Calculated properties

SnAgBa2 [P21/m, No. 11] was studied in r2SCAN, where its energy above hull equals 79 meV/atom, its cohesive energy equals 3.08 eV/atom, its states at Fermi level equals 0.66 per eV per atom, its unenhanced Sommerfeld coefficient equals 6.20 mJ/(mol K²), its density equals 5.37 g/cm³ and its formation energy with spin-orbit coupling equals -0.533 eV/atom.
CuRh3La4 [Pmm2, No. 25] was studied in r2SCAN, where its energy above hull equals 24 meV/atom, its cohesive energy equals 5.13 eV/atom, its states at Fermi level equals 0.62 per eV per atom, its unenhanced Sommerfeld coefficient equals 11.76 mJ/(mol K²) and its density equals 8.04 g/cm³.